{"compound": "Ga5Ru6Pa3", "space_group": "Immm, No. 71", "method": "r²SCAN", "unit cell volume (Z = 2) [Å³]": 482.4, "volume per atom [Å³]": 17.23}
{"compound": "NiBeAs", "space_group": "F-43m", "method": "r²SCAN", "unit cell volume [Å³]": 151.0, "number of atoms in the cell": 12}
{"compound": "cubic perovskite rubidium germanium tribromide", "method": "rev-vdW-DF2", "unit cell volume [Å³]": 165.7, "number of formula units Z": 1, "volume per atom [Å³]": 33.14}
{"compound": "In3Cu3SiSe8", "space_group": "P-4, No. 81", "method": "optPBE-vdW", "unit cell volume [Å³]": 388.5, "number of atoms in the cell": 15, "volume per atom [Å³]": 25.90}